First-principles data

FeCo$_{2}$Se$_{4}$ (C2/m, No. 12) was studied in DFT-r2SCAN, where its energy of formation equals -0.30 eV per atom. SrSc$_{2}$Se$_{4}$ (Cmcm, No. 63) was studied in r2SCAN+rVV10, where its mean Bader basin volume (Sr) equals 18.7 Å³, its mean Bader basin volume (Sc) equals 10.8 Å³ and its mean Bader basin volume (Se) equals 32.8 Å³. TaSn (I4/mmm, No. 139) was studied in DFT-r2SCAN, where its volume equals 22.5 Å³ per atom. Within DFT-r2SCAN, InGa3N4 (P3m1) (remark: signs depend on the cell's orientation) is found to have an ions' part of the Pockels coefficient (r13) of -0.66 pm/V, an ions' part of the Pockels coefficient (r51) of -0.50 pm/V, an ions' part of the Pockels coefficient (r22) of -0.21 pm/V and an ions' part of the Pockels coefficient (r33) of 1.50 pm/V.